Compound	Space group	Theory	Result
Y3Sc4	Immm	r2SCAN	NN Sc–Sc separation 3.30 Å; first-neighbor distance r(Y–Sc) 3.39 Å
CaCrNiP2	I-4m2	r2SCAN	first-neighbor distance r(Cr–P) 2.29 Å; first-neighbor distance r(Ni–P) 2.29 Å; first-neighbor distance r(Ca–P) 3.10 Å
AgClF2	P-1	r2SCAN+rVV10	NN Cl–Cl separation 1.99 Å; first-neighbor distance r(Ag–F) 2.09 Å
PdPt12Cu3	P4/mmm	r2SCAN	first-neighbor distance r(Pt–Cu) 2.72 Å; NN Pt–Pt separation 2.72 Å; first-neighbor distance r(Pd–Pt) 2.74 Å
Li2CdI4	I-4	r2SCAN+rVV10	first-neighbor distance r(Li–I) 2.75 Å; first-neighbor distance r(Cd–I) 2.81 Å
V2CoIr	P4/mmm	r2SCAN	first-neighbor distance r(V–Co) 2.60 Å; first-neighbor distance r(V–Ir) 2.60 Å
RaCe2FeS5	I4/mcm	r2SCAN	first-neighbor distance r(Fe–S) 2.29 Å; first-neighbor distance r(Ce–S) 2.82 Å; first-neighbor distance r(Ra–S) 3.43 Å
SmPtSn	Pnma	r2SCAN	first-neighbor distance r(Pt–Sn) 2.70 Å; first-neighbor distance r(Sm–Pt) 3.07 Å
La4Sn2Sb	I-42d	r2SCAN	first-neighbor distance r(La–Sn) 3.24 Å; first-neighbor distance r(La–Sb) 3.26 Å
Cs3TlO2	Pmmn	r2SCAN+rVV10	first-neighbor distance r(Tl–O) 2.22 Å; first-neighbor distance r(Cs–O) 2.84 Å
Sc5Ge2Bi2	Cmce	r2SCAN	first-neighbor distance r(Sc–Ge) 2.74 Å; first-neighbor distance r(Sc–Bi) 2.98 Å
LaYRh2Ge4	Immm	r2SCAN	first-neighbor distance r(Rh–Ge) 2.46 Å; first-neighbor distance r(Y–Ge) 2.98 Å; first-neighbor distance r(La–Rh) 3.25 Å
KMgCl3·6H2O	C2/c	r2SCAN	first-neighbor distance r(O–H) 0.97 Å; first-neighbor distance r(Mg–O) 2.05 Å; first-neighbor distance r(H–Cl) 2.16 Å; first-neighbor distance r(K–Cl) 3.25 Å
Cs4Zn3F10	Cmce	r2SCAN	first-neighbor distance r(Zn–F) 1.93 Å; first-neighbor distance r(Cs–F) 2.94 Å
LuOsO4	P-1	r2SCAN	first-neighbor distance r(Os–O) 1.90 Å; first-neighbor distance r(Lu–O) 2.13 Å
SrAg2O2	I4_1/amd	r2SCAN	first-neighbor distance r(Ag–O) 2.09 Å; first-neighbor distance r(Sr–O) 2.42 Å
ScWC2	R-3m	r2SCAN	first-neighbor distance r(W–C) 2.17 Å; first-neighbor distance r(Sc–C) 2.29 Å
Rb3AcBr6	P21/c	r2SCAN+rVV10	first-neighbor distance r(Ac–Br) 3.02 Å; first-neighbor distance r(Rb–Br) 3.32 Å
Ce4AmN5	I4/mmm	r2SCAN	first-neighbor distance r(Ce–N) 2.49 Å; first-neighbor distance r(Am–N) 2.53 Å
Na4CdSi2Se6	C2	r2SCAN	first-neighbor distance r(Si–Se) 2.27 Å; first-neighbor distance r(Cd–Se) 2.81 Å; first-neighbor distance r(Na–Se) 2.90 Å
YbAu	Pnma	r2SCAN	NN Au–Au separation 2.92 Å; first-neighbor distance r(Yb–Au) 3.01 Å
NiTi4S8	C2/m	r2SCAN	first-neighbor distance r(Ti–S) 2.39 Å; first-neighbor distance r(Ni–S) 2.40 Å
Y2PIBr	P3m1	r2SCAN+rVV10	first-neighbor distance r(Y–P) 2.77 Å; first-neighbor distance r(Y–Br) 2.94 Å; first-neighbor distance r(Y–I) 3.11 Å
Zr2NbFe5B2	P4/mbm	r2SCAN	first-neighbor distance r(Fe–B) 2.10 Å; first-neighbor distance r(Nb–Fe) 2.55 Å; first-neighbor distance r(Zr–B) 2.60 Å